We ran r2SCAN+rVV10 on hexagonal tungsten mononitride (0001)/CsCl-type LiTl(111) and found that its ideal work of separation is 3.68 J/m^2, its shortest nearest-neighbor distance across the interface is 1.97 angstrom and its contact potential difference V$_{CPD}$ is 4.04 eV.

When SrCu2O3 in Cmmm (at 300 K) is calculated with DFT-r2SCAN, the phonon frequency below which 50% of the heat is carried for a grain size of 100 nm is 102 cm⁻¹ and the phonon frequency below which 90% of the heat is carried for a grain size of 100 nm is 269 cm⁻¹.

When Y3Zn2Ga7 in Cmmm is calculated with DFT-r2SCAN, the ratio of absorption cross-section to particle volume for a small sphere suspended in water at wavelengths of 400 to 700 nm is 12 μm²/μm³ and the ratio of absorption cross-section to particle volume for a small sphere suspended in water at wavelengths of 700 to 1350 nm is 5.3 μm²/μm³.

We ran EAM (force field) on Zr4Cu3 in I4/mmm and found that its Hill shear modulus is 44.67 GPa, its VRH-averaged elastic modulus E is 114.6 GPa, its C11 is 155.5 GPa, its C12 is 62.58 GPa, its C13 is 64.02 GPa and its C33 is 110.4 GPa.

We ran DFT-r2SCAN on Al$_{2}$As$_{4}$MgSi in Pmn2$_{1}$ (temperature: 300) and found that its phonon thermal conductivity along the c axis at room temperature from r2SCAN Boltzmann transport calculations is 28.44 W m⁻¹ K⁻¹.

When Ti2GaC MAX phase in P63/mmc is calculated with DFT-r2SCAN, the Ti-3d N(E$_{F}$) per eV per Ti atom is 0.52, the Ga-4s N(E$_{F}$) per eV per Ga atom is 0.025, the Ga-4p N(E$_{F}$) per eV per Ga atom is 0.11 and the C-2p N(E$_{F}$) per eV per C atom is 0.023.

When CrIr$_{5}$P in P4/mmm is calculated with DFT-r2SCAN, the avg. Im ε$_{inter}$ for λ from 800 to 2500 nm is 56.

We ran DFT-r2SCAN on TaW in P2$_{1}$/m and found that its ⟨V$_{Bader}$⟩(Ta) is 15.4 Å3 and its ⟨V$_{Bader}$⟩(W) is 18.2 Å3.

We ran r2SCAN0 on Cs$_{2}$MgSe$_{8}$Sn$_{3}$ in P2$_{1}$2$_{1}$2$_{1}$ and found that its calculated smallest valence-to-conduction band separation at the same k-point is 3.33 eV. Measurements on it find a band gap of 1.92 eV (orthorhombic).

When the (110) face of BiSn$_{2}$Sr$_{2}$ in Cmmm (d$_{slab}$ = 4.4 Å) is calculated with r2SCAN+SOC, the vacuum work function is 3.3 eV.

We ran DFT-HSE06 on the XPS La 3d5/2 signal of LaNbO$_{6}$Ti in C2 and found that its binding energy with respect to the top of the valence band is 827.18 eV.

When Na8Mg9Al6SiP16 in P1 is calculated with HSEsol, the E$_{compound}$ − E$_{competing}$ phases is -21 meV/atom.

We ran DFT-r2SCAN on RbLu(SO4)2 in P2/c (at 300 K) and found that its phonon frequency below which 50% of the heat is carried for a grain size of 100 nm is 50 cm⁻¹.

We ran DFT-r2SCAN on BiOPSr$_{4}$ in I4mm (remark: signs depend on the cell's orientation) and found that its second-order nonlinear coefficient d$_{33}$ is 9.35 pm/V and its second-order nonlinear coefficient d$_{31}$ is -6.15 pm/V.

When magnesium tetraboride (MgB$_{4}$) in Pnma (300 K) is calculated with DFT-r2SCAN, the a-axis lattice thermal conductivity is 12 W m⁻¹ K⁻¹, the b-axis lattice thermal conductivity is 17 W m⁻¹ K⁻¹ and the lattice thermal conductivity along [001] is 12 W m⁻¹ K⁻¹.

When PdSbTe in P2$_{1}$3 is calculated with PBEsol + spin-orbit coupling, the T$_{c}$ using a Morel–Anderson pseudopotential μ* of 0.10 is 0.31 K and the T$_{c}$ using a Morel–Anderson pseudopotential μ* of 0.16 is 0.00 K.